At the r2SCAN level, Ba<sub>3</sub>Y<sub>2</sub>O<sub>6</sub> (space group I4/mmm) shows a volume of 19 Å³/atom.
At the LDA level, Ag<sub>2</sub>SbAlTe<sub>4</sub> (space group I-4) shows a volume of 32 Å³/atom.